CuNi7 (space group Fm-3m, #225) by optB88-vdW -> conventional cell volume (Z = 4) 349.8 Å³, volume per atom 10.93 Å³
GdBa2NaTe4 (space group I4/mmm, #139) by r2SCAN+rVV10 -> volume of the conventional unit cell 612.6 Å³, number of formula units Z 2